DFT results

With r2SCAN, we obtain for Cr2GaGe (P4/mmm) a unit cell volume of 61.24 Å³ and a number of formula units Z of 1.
With EAM (force field), we obtain for W2Mo (C2/m) a unit-cell volume of 190.5 Å³, a number of formula units Z of 4 and a volume per atom of 15.87 Å³.
With PET-OMat-S (machine-learned potential), we obtain for tetragonal CsAuBr₃ perovskite (No. 139) a cell volume V (20 atoms) of 749.0 Å³.
With PBE, we obtain for Cd₂HgTe₃ (No. 44) a cell volume (Z = 2) of 438.1 Å³.
With r2SCAN, we obtain for NaSnN (No. 186) a volume of the conventional unit cell (6 atoms) of 104.6 Å³ and a volume per atom of 17.43 Å³.
Calculations on Ta₂Co₃Ga (No. 194) with PBE yield a conventional cell volume (12 atoms) of 158.9 Å³.
Calculations on ordered Si₁.₅Ge₀.₅C (No. 36) with PET-OMAD-S (machine-learned potential) yield a unit-cell volume of 315.0 Å³, a number of atoms in the cell of 24 and a volume per atom of 13.12 Å³.
Calculations on Li₈S₃O (No. 221) with PBEsol yield a volume of the conventional unit cell (Z = 1) of 158.0 Å³.
With r2SCAN+SOC, we obtain for Cd3Pt2Au (P4/mmm) a unit cell volume of 105.1 Å³ and a number of atoms in the cell of 6.
Calculations on HfZrN2 (P-6m2) with PBEsol yield a volume of the conventional unit cell of 46.32 Å³ and a number of formula units Z of 1.
With r2SCAN, we obtain for titania (No. 12) a volume of the unit cell (Z = 16) of 613.0 Å³.
With PBE, we obtain for Sn₂GeSi₁₁C₂ (No. 8) a volume of the unit cell of 626.8 Å³ and a number of formula units Z of 2.